DFT results

At the r²SCAN level, CaScPt2Zn (I-4m2) shows a bulk modulus of 98 GPa. According to r²SCAN, Sm2O2Te (No. 139) has a bulk modulus of 82 GPa. According to r²SCAN, intermetallic Ba2HgSn (No. 225) has a bulk modulus of 28 GPa. According to GGA-PBEsol, intermetallic Li3ScPd4 (No. 229) has a bulk modulus of 97 GPa. At the r²SCAN level, NdCuAl (P-62m) shows a bulk modulus of 76 GPa. At the MACE-MPA-0 (machine-learned potential) level, intermetallic AgCu5 (No. 10) shows a bulk modulus of 121 GPa. At the r²SCAN level, La3Si6N11 (P4bm) shows a bulk modulus of 163 GPa. At the r²SCAN level, palladium tin arsenide (Pd5SnAs) (No. 123) shows a bulk modulus of 160 GPa.